Computed values

Compound & Symmetry & Functional & Result \\
\hline
Cd1 F6 Pb1 & #148 & DFT (r2SCAN) & conventional cell volume (hexagonal axes, 24 atoms) 374.4 Å³; volume per atom 15.60 Å³ \\
Be3 Cd1 F8 & #12 & DFT-PBEsol & cell volume (Z = 2) 219.8 Å³; volume per atom 9.156 Å³ \\